We ran r2SCAN on Ti2TaV3C4 (P-3m1) (at 16 GPa) and found that its change in volume is -6.908 %.
We ran r2SCAN on Hf4InC2Sb (P-6m2, #187) (P = 7.5 GPa) and found that its change in volume is -4.515 %.
We ran r2SCAN on silver thioaluminate (P-4m2, #115) (P = 1 GPa) and found that its change in volume is -1.354 %.
When CaCd2ZnSe4 (R3m, #160) (P = 2 GPa) is calculated with HSE06, the change in volume is -3.904 %.